{"compound": "Mn2SrO4", "space_group": "Pmmn", "method": "r²SCAN+U shifted to the HSE06 gap", "refractive index at 589 nm (along a)": 2.17, "refractive index at 589 nm (along b)": 1.98, "refractive index at 589 nm (along c)": 1.91}
{"compound": "Tl6Hg2Se2S", "space_group": "C2/m", "method": "r²SCAN+rVV10", "field gradient Vzz (Se) [×10²¹ V/m²]": -7.42, "field gradient's asymmetry (Se)": 0.64, "field gradient Vzz (S) [×10²¹ V/m²]": 3.95, "field gradient's asymmetry (S)": 0.70, "quadrupole coupling size (S) [MHz]": 6.63, "highest NQR line (S) [MHz]": 3.58}